First-principles data

r2SCAN+rVV10 shifted to the HSE06 gap gives C14H14Cl2N2O4Zn [No. 15] a n_∞ of 1.74, an optical dielectric constant of 3.04, a n at 589 nm of 1.79, a long-wavelength Δn of 0.133, a birefringence Δn at 589 nm of 0.150 and an Abbe value of 22.
r2SCAN shifted to the HSE06 gap predicts that Li4TiSnO6 [C2] has a n_∞ of 1.94, an optical dielectric constant of 3.74, a n at 589 nm of 1.98, a long-wavelength Δn of 0.078, a birefringence Δn at 589 nm of 0.086 and an Abbe value of 32.